First-principles data

formula, symmetry, case, theory, remark, result
Al3ZnPa2, P63/mmc, -, DFT (r2SCAN), the magnetic order is undecided, total magnetic moment per atom 0.2 Bohr magnetons per atom
CdRb3H5, I4/mcm, +1.6% biaxial strain in the (001) plane, DFT (PBEsol), -, V/N 21 Å^3/atom
Y6Pd2In, Immm, -, DFT (r2SCAN), -, plasma frequency ω_p 1.59 eV; Fermi velocity v_F (rms) 2.12 ×10⁵ m/s; bulk resistivity × electron mean free path 45.1 ×10⁻¹⁶ Ω m²; minimum unscreened plasma frequency 1.42 eV; maximum plasma frequency 1.81 eV; best-axis ρλ 36.1 ×10⁻¹⁶ Ω m²
petedunnite (ZnCaSi2O6), -, "Si monovacancy (V_{Si}), in the growth that favours it most", r²SCAN with HSE06 band edges, -, E_form at the VBM (q = +2) 2.64 eV; E_form at the VBM (q = +1) 3.42 eV; E_form at the VBM (q = 0) 4.77 eV; E_form at the VBM (q = -1) 7.17 eV; E_form at the VBM (q = -3) 13.10 eV; E_form at the VBM (q = -4) 18.24 eV
BiMn2Se4, Cmcm, -, DFT (r2SCAN), -, number of electrons in occupied 6s states per Bi atom 2.0; DOS-weighted average of E − E_F over occupied Bi 6s states -10.87 eV; number of electrons in occupied 6p states per Bi atom 2.3; number of electrons in occupied 3d states per Mn atom 5.3; DOS-weighted average of E − E_F over occupied Mn 3d states -3.56 eV; number of electrons in occupied 4p states per Se atom 4.8
InAuPd2, P4/mmm, -, hybrid DFT (HSE06), -, min. optical phonon freq. at Γ (imag. as negative) 97.46 cm-1
InNi3N, Pm-3m, -, DFT (r2SCAN), -, density of states within about 0.4 eV of the Fermi energy 0.402 states/eV per atom
amorphous Si0.73Sc0.19Ti0.08O1.739N0.111, -, -, hybrid DFT (HSE06), a learned potential made the glass, calculated band gap E_g including band-tail states 4.307 eV